First-principles data

- CoCr2 (space group Fd-3m, cubic): PET-OMat-S (machine-learned potential) E_form 0.28 eV/atom
- CsKLa2O4 (space group P-6m2): MS-PBEl average electron effective mass 0.67 m_0
- Ca2PtGaO6 (space group R-3), at 12 GPa: DFT (PBEsol) lowest zone-center optical phonon frequency (negative if imaginary) 73.31 cm⁻¹
- CrMgTi2 (space group P4/mmm, tetragonal): optB88-vdW density of states within about 0.2 eV of the Fermi energy 1.065 states/eV per atom, avg. Fermi velocity v_F 1.938 10⁵ m/s
- chalcopyrite InLiTe2: r²SCAN+SOC intrinsic electrical conductivity in the a direction divided by the relaxation time at 900 K 0.00013 ×10¹⁸ per Ω m s, undoped conductivity σ along lattice vector c divided by scattering time τ at 900 K 9e-05 ×10¹⁸ per Ω m s
- W (100) (Im-3m) on a cubic MgO (100) substrate: r²SCAN+rVV10 with HSE06 band edges (remark: this method failed a lab check: a barrier's change between two metals on one substrate) electron Schottky barrier 2.37 eV, hole Schottky barrier 4.32 eV
- Ag4GaInLi2 (space group P4/mmm, tetragonal): r2SCAN meta-GGA EFG tensor eigenvalue V_zz for Ag -0.88 ×10²¹ V/m², EFG asymmetry parameter η at the Ag site 0.57, EFG tensor eigenvalue V_zz for In -2.09 ×10²¹ V/m², EFG asymmetry parameter η at the In site 0.00, In quadrupolar coupling magnitude 39.1 MHz, highest In NQR frequency 6.51 MHz
- Ca4PtO6 (space group R-3c), holes: HSE06+SOC (remark: The holes are so heavy that they may hop rather than move in bands, which the calculation assumes) thermoelectric power at 900 K and a carrier density of 1e+18 cm⁻³ 829 μV K⁻¹, thermoelectric power at 900 K and a carrier density of 1e+19 cm⁻³ 630 μV K⁻¹, thermoelectric power at 900 K and a carrier density of 1e+20 cm⁻³ 432 μV K⁻¹, thermoelectric power at 900 K and a carrier density of 1e+21 cm⁻³ 231 μV K⁻¹